DFT results

Au₂Pd₃Sn₂ (C2/m, monoclinic) by r2SCAN+SOC → unit-cell volume (Z = 2) 243.8 Å³, volume per atom 17.41 Å³
AgLi (P6̄m2, hexagonal) by r²SCAN → unit cell volume (Z = 1) 32.52 Å³, volume per atom 16.26 Å³
CeRhPt (Imma) by r²SCAN → unit cell volume 224.6 Å³, number of atoms in the cell 12
CuIn₅S₂Se₆ (R3m, rhombohedral) by GGA-PBEsol → cell volume V (hexagonal axes) 1017 Å³, number of formula units Z 3
KS₂Sb (C2/c, monoclinic) by GGA-PBEsol → cell volume V 458.3 Å³, number of atoms in the cell 16
InLi₂Mg₂ (R3m, rhombohedral) by r²SCAN → unit-cell volume (hexagonal axes, 15 atoms) 295.2 Å³, volume per atom 19.68 Å³
ThPtGe (P-62m) by r²SCAN → unit-cell volume 194.8 Å³, number of formula units Z 3
AuCo4In3 (P-6m2) by PET-OMat-S (machine-learned potential) → unit-cell volume (Z = 1) 141.6 Å³, volume per atom 17.70 Å³
Rb2Mg5As4 (Cmcm) by r2SCAN+rVV10 → unit-cell volume (Z = 4) 1103 Å³, volume per atom 25.06 Å³
LiNaSe (F4̄3m, cubic) by r2SCAN+D3(BJ) → unit cell volume 262.0 Å³, number of atoms in the cell 12
N₂TaY (P6₃/mmc, hexagonal) by GGA-PBEsol → unit cell volume (Z = 2) 94.59 Å³
Hf4TiC5 (I4/m) by r²SCAN → conventional cell volume (20 atoms) 241.2 Å³, volume per atom 12.06 Å³